Computed values

| Formula | Symmetry | Functional | Electron occupation of the 5p subshell per barium atom | Occupied Ba 5p band center relative to the Fermi level [eV] | Electron occupation of the 4s subshell per gallium atom | Occupied Ga 4s band center relative to the Fermi level [eV] | Electron occupation of the 4p subshell per gallium atom | Occupied Ga 4p band center relative to the Fermi level [eV] |
|---|---|---|---|---|---|---|---|---|
| Ba2CaGa2 | R-3m | r²SCAN | 6.0 | -13.70 | 1.5 | -5.37 | 3.0 | -1.00 |